First-principles data

Calculations on AuTa4C2As (P-6m2) with SCAN yield a volume of the unit cell (Z = 1) of 114.1 Å³.
Calculations on Nb4V (C2/m) with SG4 yield a unit cell volume of 166.8 Å³, a number of formula units Z of 2 and a volume per atom of 16.68 Å³.
With r2SCAN, we obtain for MnCr3Pt12 (Im-3m) a volume of the conventional unit cell of 474.0 Å³, a number of formula units Z of 2 and a volume per atom of 14.81 Å³.
Calculations on rutile-type IrO2 with PBEsol yield a unit-cell volume (6 atoms) of 63.32 Å³.
With r2SCAN+rVV10, we obtain for Li2PtSe2 (Immm) a volume of the conventional unit cell (10 atoms) of 208.1 Å³ and a volume per atom of 20.81 Å³.
Calculations on Mo3Ta2Te10 (C2/m) with r2SCAN+D4 yield a unit cell volume (30 atoms) of 794.4 Å³.
With r2SCAN+D4, we obtain for vacancy-ordered double perovskite SnCs2Br6 a conventional cell volume of 1290 Å³ and a number of formula units Z of 4.
With r2SCAN, we obtain for Ga3In8AuCs8 (R-3c) a cell volume (hexagonal axes) of 5107 Å³ and a number of formula units Z of 6.
Calculations on WO3 (Pnma) with r2SCAN+rVV10 yield a volume of the unit cell of 196.0 Å³, a number of formula units Z of 4 and a volume per atom of 12.25 Å³.
With LDA, we obtain for Be3Cu (C2/m) a conventional cell volume (Z = 4) of 134.6 Å³.
With SevenNet-0 (machine-learned potential), we obtain for SnTiSr2O6 (Fm-3m) a unit cell volume of 523.2 Å³ and a number of formula units Z of 4.
With r2SCAN, we obtain for AgNa3O (Pm-3m) a unit cell volume (Z = 1) of 96.48 Å³ and a volume per atom of 19.30 Å³.
Calculations on MoNa3O4I (P4/nmm) with r2SCAN+U yield a unit cell volume (Z = 2) of 333.7 Å³.
With r2SCAN, we obtain for La2NiIr2 (Immm) a unit cell volume of 210.1 Å³, a number of atoms in the cell of 10 and a volume per atom of 21.01 Å³.
Calculations on Ru2ThB2 (Fddd) with PBEsol yield a volume of the conventional unit cell of 582.0 Å³, a number of atoms in the cell of 40 and a volume per atom of 14.55 Å³.
Calculations on Ca4P2HI (R-3m) with PBEsol yield a unit-cell volume (hexagonal axes) of 589.5 Å³, a number of atoms in the cell of 24 and a volume per atom of 24.56 Å³.
With AM05, we obtain for cubic SrTiO3 (Pm-3m) a unit cell volume of 59.52 Å³ and a number of atoms in the cell of 5.
Calculations on Cd2HgZnS2Se2 (Aem2) with PET-OMAD-S (machine-learned potential) yield a volume of the conventional unit cell of 799.3 Å³ and a number of atoms in the cell of 32.
Calculations on PdScSb2 (P4/nmm) with PBEsol+D3(BJ) yield a volume of the unit cell of 158.5 Å³ and a number of atoms in the cell of 8.
Calculations on Pd2AsTe3 (P-3m1) with PET-OMat-S (machine-learned potential) yield a cell volume V (Z = 2) of 288.7 Å³ and a volume per atom of 24.06 Å³.
With r2SCAN, we obtain for Re4LaGe2 (P4_2/mnm) a cell volume V (14 atoms) of 241.4 Å³ and a volume per atom of 17.24 Å³.
With PBE, we obtain for B2 NiBe a cell volume (Z = 1) of 17.82 Å³.
With r2SCAN+U, we obtain for CrAlLa2O6 (C2/m) a unit cell volume (Z = 2) of 227.0 Å³.
With r2SCAN, we obtain for V2TiSrO8 (C2/m) a unit cell volume (24 atoms) of 344.6 Å³.